First-principles data

Q: What does optB88-vdW give for Ga1 H4 In1 K2 (Amm2)?
A: The volume of the unit cell is 319.8 Å³ and the number of formula units Z is 2.

Q: What does r2SCAN give for O6 Te1 W1 (P6/mmm)?
A: The cell volume (24 atoms) is 350.8 Å³ and the volume per atom is 14.61 Å³.

Q: What does Stillinger-Weber (force field) give for Cd6 S6 Se3 Te1 Zn4 (P1)?
A: The conventional cell volume is 487.6 Å³ and the number of atoms in the cell is 20.

Q: What does PBE give for SiCO4 (P4/nbm)?
A: The unit cell volume (Z = 2) is 83.54 Å³.

Task: estimate the HSE06 result for Mn1 P2 W1 (P6$_{3}$/mmc) (remark: doubtful).
Answer: unit cell volume 127.0 Å³, number of formula units Z 2 and volume per atom 15.88 Å³

Task: estimate the r2SCAN result for Bi4 O8 Sr1 (P-1).
Answer: volume of the unit cell (13 atoms) 240.1 Å³ and volume per atom 18.47 Å³

Q: What does r2SCAN give for Al3 Au2 Pr1 (P6/mmm)?
A: The cell volume is 116.1 Å³ and the number of atoms in the cell is 6.

Q: What does BEEF-vdW give for CdSc$_{2}$S$_{4}$ thiospinel?
A: The cell volume V is 1281 Å³ and the number of atoms in the cell is 56.

Q: What does PBEsol give for C1 Ge4 Si7 (P3m1)?
A: The cell volume V is 230.8 Å³ and the number of atoms in the cell is 12.

Q: What does PBEsol+D3 give for O1 Tl1 (I4/mmm)?
A: The unit cell volume is 157.0 Å³ and the number of formula units Z is 4.

Task: estimate the r2SCAN result for Ag1 Ba1 Tl3 (I4mm).
Answer: volume of the conventional unit cell 303.7 Å³ and number of formula units Z 2

Task: estimate the PET-MAD-S 1.6 (machine-learned potential) result for C2 Si1 Zr1 (P6$_{3}$mc).
Answer: cell volume (Z = 2) 107.3 Å³

Task: estimate the WC result for cubic SrTiO$_{3}$.
Answer: volume of the unit cell (Z = 1) 59.30 Å³

Q: What does r2SCAN give for Y4 Zn1 (C2/m)?
A: The unit-cell volume is 292.3 Å³, the number of formula units Z is 2 and the volume per atom is 29.23 Å³.

Task: estimate the SevenNet-0+D3(BJ) (machine-learned potential) result for Bi1 Li1 O2 (I4$_{1}$/amd).
Answer: unit cell volume 208.5 Å³ and number of formula units Z 4

Q: What does PBEsol give for MnPtNiGe (F-43m)?
A: The unit cell volume is 212.9 Å³ and the number of atoms in the cell is 16.